According to r²SCAN, a (100)-oriented SrNiSi3 surface in I4mm, No. 107 (outermost layer SrNiSi3, subsurface SrNiSi3) has an out-of-plane displacement of outer strontium atoms (positive away from the slab centre) of 0.12 angstrom and an out-of-plane displacement of outer nickel atoms (positive away from the slab centre) of -0.21 angstrom.